Simulation summary

crystal & space group & functional & result \\
\hline
TaSe2 & C2/m & r2SCAN+rVV10 & m_e* at 6° from the (100) plane normal 0.25 mₑ; m_e* along b 0.52 mₑ; effective electron mass at 6° to the c direction 0.84 mₑ \\
monoclinic Mn3Fe(PO4)4 & Cm & r2SCAN+U & m_e* along b 1.0 mₑ; m_e* at 7° from the ab-plane normal 13 mₑ; electron effective mass at 7° from the a axis 43 mₑ \\